CaAl4O7 (C2/c) / a calculation of effective masses (r2SCAN on HSE06's structure, without spin-orbit coupling) / absolute CBM offset between spin channels: 0.00 eV / interband spacing to the next-higher band at the electron band edge: 2.48 eV / minimum VB1–VB2 splitting over states near the VBM: 0.47 eV / effective hole mass mh* along the direction of smallest mass: 0.72 m_e / depth of the highest opposite-spin valence state below the valence band maximum: 0.00 eV / splitting between the top two valence bands at the VBM: 0.54 eV